Simulation summary

formula & symmetry & system & functional & remark & result \\
\hline
hexagonal La2O3 & P-3m1 & Al on La's site next to a vacancy of La & r2SCAN meta-GGA & Al_La–v_La can rearrange into a lower defect & metastable (2−/3−) defect level above the top of the valence band 0.54 eV \\
ZnGaInO₄ & P2/m, monoclinic & V_Zn-Mg_Zn, ordered alloy & HSE06 hybrid DFT & the host may rearrange around Mg_Zn–v_Zn(+1); a lower state of Mg_Zn–v_Zn(+1) may be missing; the host may rearrange around Mg_Zn–v_Zn(0) & metastable (+/0) defect level above the top of the valence band 1.27 eV; metastable (+/0) defect level below the bottom of the conduction band 1.72 eV \\
zircon-type ZrSiO₄ & - & La_Zr-Al_Si & r2SCAN meta-GGA & - & metastable (0/−) defect level above the top of the valence band 0.11 eV \\
4H-SiC & P63mc & F on C's site next to Mg on Si's site & r2SCAN meta-GGA & - & metastable (+/0) defect level above the top of the valence band 1.55 eV; metastable (0/−) defect level above the top of the valence band 1.44 eV \\